Simulation summary

With r²SCAN, we obtain for calcium pyroniobate in Cmc21 (remark: has imaginary modes) a most negative phonon frequency of -104 cm^-1, a maximum phonon frequency of 900 cm^-1 and a highest zone-center longitudinal optical phonon frequency of 900 cm^-1.

With r2SCAN+rVV10, we obtain for C10H14N8NiO2 in C2/m (remark: has imaginary modes) a most negative phonon frequency of -48 cm^-1 and a maximum phonon frequency of 3168 cm^-1.